First-principles data

Mn6Pt9Ga4 (space group C2/m) by DFT (r2SCAN) -> volume of the conventional unit cell 578.0 Å³, number of formula units Z 2
MgZn2O3 (space group P6_3mc) by PBE+D3 -> volume of the conventional unit cell 145.7 Å³, number of formula units Z 2, volume per atom 12.15 Å³
Ti2VGa (space group F-43m) by DFT (r2SCAN) -> volume of the conventional unit cell (16 atoms) 255.2 Å³
PbSnO3 (space group R3c) by DFT (LDA) -> volume of the conventional unit cell (hexagonal axes) 393.6 Å³, number of atoms in the cell 30, volume per atom 13.12 Å³
BaCaHf2O6 (space group Fm-3m) by DFT (LDA) -> volume of the conventional unit cell (40 atoms) 541.4 Å³, volume per atom 13.54 Å³
Fr2Ga2Bi2O (space group C2/m) by r2SCANh -> volume of the conventional unit cell 468.8 Å³, number of atoms in the cell 14, volume per atom 33.48 Å³
Ca2NiRhZn (space group Imm2) by DFT (r2SCAN) -> volume of the conventional unit cell 194.5 Å³, number of atoms in the cell 10
Ga2Se3 (space group R3m) by r2SCAN+rVV10 -> volume of the conventional unit cell (hexagonal axes, 15 atoms) 351.3 Å³
In3AuP4 (space group Pmmm) by DFT (PBEsol) -> volume of the conventional unit cell (8 atoms) 162.4 Å³
B2AsP (space group Pmc2_1) by GFN1-xTB (tight binding) -> volume of the conventional unit cell 100.2 Å³, number of formula units Z 2
NaZnP (space group P6_3/mmc) by DFT (r2SCAN) -> volume of the conventional unit cell 119.3 Å³, number of formula units Z 2
Nb3SnGe5 (space group C2) by hybrid DFT (HSE06) -> volume of the conventional unit cell (Z = 2) 301.4 Å³
V2Ru3 (space group I4/mmm) by PET-OMat-S (machine-learned potential) -> volume of the conventional unit cell 138.5 Å³, number of formula units Z 2
Mo5WH6 (space group P-62m) by DFT (r2SCAN) -> volume of the conventional unit cell (Z = 1) 104.6 Å³, volume per atom 8.719 Å³
Ca3Zn2P4 (space group C2/m) by DFT (r2SCAN) -> volume of the conventional unit cell (18 atoms) 365.5 Å³
CaY2Se4 (space group I-42d) by r2SCAN+rVV10 -> volume of the conventional unit cell 663.9 Å³, number of atoms in the cell 28